Formula; Symmetry; Theory; Result
Co4PrTh; Pmmm, no. 47; r2SCAN; "cell volume 113.7 Å³; number of formula units Z 1; volume per atom 18.95 Å³"
Li3Pa3VSe8; R-3m; r2SCAN; unit cell volume (hexagonal axes, Z = 3) 1098 Å³
AlGe2NaO6; R3, no. 146; r2SCAN; "unit-cell volume (hexagonal axes, 30 atoms) 285.6 Å³; volume per atom 9.520 Å³"
B6Co12Y; R-3m, no. 166; r2SCAN; unit cell volume (hexagonal axes, 57 atoms) 556.3 Å³
barium indium tantalate; P4/mmm, no. 123; PET-OMat-S (machine-learned potential); "conventional cell volume 149.1 Å³; number of formula units Z 1; volume per atom 14.91 Å³"
O4TaV; R-3m, no. 166; PBE; "unit cell volume (hexagonal axes) 179.7 Å³; number of formula units Z 3"
FeMnO6Sr2; P4/mmm, no. 123; r²SCAN+U; "volume of the unit cell 112.6 Å³; number of formula units Z 1"
PbTe3Zn2; Imm2, no. 44; GAM; "unit cell volume (Z = 2) 447.2 Å³; volume per atom 37.27 Å³"
AgCs2I6Sc; Fm-3m, no. 225; r²SCAN+rVV10; volume of the conventional unit cell (Z = 4) 1613 Å³
aluminum monoselenide; C2/m, no. 12; r²SCAN+D3(BJ); "unit cell volume 209.6 Å³; number of formula units Z 4"
Re2O5(SO4)2; Pba2; r²SCAN+rVV10; "cell volume V 471.2 Å³; number of formula units Z 2"
palladium diarsenide; C2/c, no. 15; PBEsol; "unit-cell volume (Z = 4) 231.2 Å³; volume per atom 19.27 Å³"
Ba2O9SrTi3; Pmm2, no. 25; PBE; "unit cell volume 194.9 Å³; number of formula units Z 1"
KP2Rh2; I4/mmm, no. 139; LDA; "unit cell volume 187.3 Å³; number of formula units Z 2; volume per atom 18.73 Å³"
SSe3Sn2; P21/m, no. 11; PBE+D3(BJ); "unit cell volume 299.1 Å³; number of formula units Z 2"
BiHfSb; P4/nmm, no. 129; HSE06; unit cell volume (Z = 2) 154.5 Å³
CoZr4; Ibam, no. 72; EAM (force field); "cell volume 406.8 Å³; number of formula units Z 4"
ordered Ge0.5Si0.5O2; F-43m, no. 216; SevenNet-l3i5 (machine-learned potential); cell volume V (24 atoms) 459.5 Å³
Na3WO4Cl; P4/nmm; BLYP; "cell volume 319.9 Å³; number of atoms in the cell 18; volume per atom 17.77 Å³"
Cd2SnO4; Pbam; r2SCAN; "unit cell volume 179.3 Å³; number of atoms in the cell 14; volume per atom 12.81 Å³"
Mg5Si; P-62m, no. 189; r2SCAN; "volume of the conventional unit cell 124.1 Å³; number of formula units Z 1"
Pb3SeSnTe3; P4/mmm, no. 123; SCAN; "volume of the conventional unit cell (8 atoms) 259.0 Å³; volume per atom 32.37 Å³"
IrRh2Ta3Zr6; Cmmm, no. 65; HSE06; "conventional cell volume 453.3 Å³; number of formula units Z 2; volume per atom 18.89 Å³"
RaSr; Pm-3m, no. 221; r2SCAN; cell volume (Z = 1) 129.2 Å³